According to HSE06+SOC, electron transport in Au7Rb3 (space group Cmmm) has a S (600 K, doping 1e+18 cm⁻³) of -2 μV/K, a S (600 K, doping 1e+19 cm⁻³) of -2 μV/K, a S (600 K, doping 1e+20 cm⁻³) of -2 μV/K and a S (600 K, doping 1e+21 cm⁻³) of 1 μV/K.
At the r2SCAN+D3(BJ) level, GaTlSeTe (space group P-6m2) shows a calculated band-gap energy of 0.00 eV.